First-principles data

* Al2Co3V (P4/mmm, #123), -2.4% [001] uniaxial strain: GGA-PBEsol lowest zone-center optical phonon frequency (negative if imaginary) 154.2 cm-1
* YLa2SrS4 (P2/m, #10): r2SCAN meta-GGA visible light transmittance of a 10 nm film 76 %, hyperbolic window width 0.00 eV, mean imaginary dielectric constant ε₂ due to interband transitions at wavelengths of 800 to 2500 nm 6.5
* CdSiN2 (Pna21), (010) surface, ending in N over CdSi: r2SCAN meta-GGA theoretical forbidden gap width at the crystal surface 1.88 eV
* Ag5SbSe5 (C2/m, #12): r2SCAN meta-GGA interband part of Im ε(ω) at a photon energy of 3 eV 13, interband part of Im ε(ω) at a photon energy of 5 eV 7.1
* Au2La6CO (P21/c, #14): r2SCAN meta-GGA La 5d contribution to N(E_F) in states per eV per La atom 0.71, La 4f contribution to N(E_F) in states per eV per La atom 0.059, Au 5d contribution to N(E_F) in states per eV per Au atom 0.066, C 2p contribution to N(E_F) in states per eV per C atom 0.098, O 2p contribution to N(E_F) in states per eV per O atom 0.022
* CuNb5B3 (Cmcm, #63): r2SCAN meta-GGA theoretical bandgap energy 0.00 eV
* Ru6ZrYB4 (Pmmm, #47): r2SCAN meta-GGA worst-axis ρ_0λ 15.9 ×10⁻¹⁶ Ω m², degree of spin polarization of the current 2 %
* Ca4H6BrCl (C2/m, #12), (010) in-plane biaxial strain of +1.5%, no out-of-plane cell relaxation: GGA-PBEsol strain energy per atom 2.043 meV/atom, mean in-plane normal stress in the tension-positive convention 1.501 GPa
* HfMg6O8 (Fm-3m, #225): r2SCAN shifted to the HSE06 gap optical absorption edge at 10 μm⁻¹ (direct transitions only) 7.06 eV, α_direct at λ = 589 nm 0.00 per μm, maximum theoretical PV efficiency for a 0.5-micrometer-thick absorber (direct absorption only) 0.0 %
* Ag2Au2SnPbO4 (C2), -0.5% biaxial strain in the (001) plane: GGA-PBEsol strain energy per atom 0.178 meV/atom, mean in-plane normal stress in the tension-positive convention -0.343 GPa
* Ru2FeW (P4/mmm, #123): r2SCAN meta-GGA CIELAB lightness 84, a* value 0.00, CIELAB yellow-blue coordinate b* 1, colour coordinate C* (CIELAB) 1
* YZn12 (I4/mmm): r2SCAN meta-GGA root-mean-square displacement of Y along one axis at 0 K 0.038 angstrom, root-mean-square displacement of Zn along one axis at 0 K 0.048 angstrom
* Zr2BiSe6 (C2/m, #12): r2SCAN+rVV10 volume per atom 26.9 Å3/atom
* CuMnSn2Te5 (Cmc21): HSE06 hybrid DFT theoretical bandgap energy 0.00 eV
* β-Cs2SO4: HSE06 hybrid DFT theoretical bandgap energy 7.02 eV
* Pt3WO6 (R-3): r2SCAN meta-GGA total magnetic moment per atom 0.00 μB/atom
* TaLaS4 (I41/amd, #141): r2SCAN+rVV10 energy above the convex hull 68 meV/atom, cohesive energy 5.77 eV per atom, calculated density 4.42 g/cm3, energy of formation including the spin-orbit interaction -1.627 eV per atom
* RhYO3 (Pnma, #62), (100) facet: HSE06, as a correction to r2SCAN+rVV10 (remark: about 1.1 eV less on a face of like energy) surface ionization potential from the HSE06 hybrid functional 5.67 eV, EA (HSE06, most stable surface) 3.04 eV
* Cu5Si (P4/mmm): r2SCAN meta-GGA ħω_p (intraband, unscreened) 7.26 eV, minimum principal-axis bare plasma energy ħω_p,min 6.37 eV, lowest plasmon energy ħω_pl 13.56 eV, Q_LSP (−ε′/ε″) at 633 nm 0.76, absorptance averaged over the solar spectrum in the opaque limit 25 %, visible light transmittance of a 10 nm film 24 %
* NOF (P212121, #19): HSE06+D3 volume per atom 16.5 Å3/atom
* VULiO6 (P-1, #2): r2SCAN with spin–orbit coupling valence-band spin splitting 0.00 meV, coefficient α of the SOC-induced valence-band spin splitting 0.00 eV Å, conduction-band spin splitting 0.00 meV, linear spin-splitting coefficient of the conduction band 0.00 eV Å
* HgSe (P63/m): r2SCAN+rVV10 ⟨V_Bader⟩(Hg) 29.1 Å³, ⟨V_Bader⟩(Se) 32.5 Å³
* Pt3IrLa2Ge4 (P-4m2, #115): r2SCAN meta-GGA volume per atom 19.2 Å3/atom
* SnAgMg2 (P4/mmm, #123), (001) facet, top layer a half-occupied layer of Sn, then Mg: r2SCAN meta-GGA directionally averaged tensile surface stress 0.4 N/m
* Co4SrB4 (P42/n, #86): r2SCAN meta-GGA shear elastic modulus 116 GPa, elastic modulus 290 GPa
* Cu2TlRbCl4 (I222, #23): r2SCAN+rVV10 volume per atom 26.5 Å3/atom
* TbNdTl2Se4 (P2/m, #10): r2SCAN+rVV10 (remark: 4f levels left out) energy above the convex hull 3 meV/atom, calculated density 7.23 g/cm3, energy of formation including the spin-orbit interaction -1.560 eV per atom
* ordered CdS0.25Te0.75 (Amm2, #38): Stillinger-Weber (force field) lowest zone-center optical phonon frequency (negative if imaginary) 57.96 cm-1
* TlLi2PO4 (I-42m, #121): r2SCAN meta-GGA lowest zone-center optical phonon frequency (negative if imaginary) 52.91 cm-1, mean clamped-ion dielectric constant 3.451, long-wavelength index of refraction (isotropic average) 1.858, birefringence (n_e − n_o) -0.019
* Au3RhLa4 (Pmm2, #25): r2SCAN meta-GGA number of 5d electrons per gold atom in filled states 9.5, band center ε_5d − E_F of occupied Au states -5.06 eV
* ordered BaHf0.5Ti0.5O3 (Fm-3m, #225): r2SCAN meta-GGA energy above the convex hull 5 meV/atom, cohesive energy 6.74 eV per atom, calculated density 7.29 g/cm3, energy of formation including the spin-orbit interaction -3.526 eV per atom
* ordered In0.5Ga0.25Al0.25As (P3m1, #156), lattice fixed to that of In2GaAlP4: GGA-PBEsol Voigt–Reuss–Hill shear modulus 25.67 GPa, Hill-averaged Young's modulus 70.93 GPa, stiffness matrix element C11 134.3 GPa, stiffness matrix element C12 89.52 GPa, stiffness matrix element C13 68.64 GPa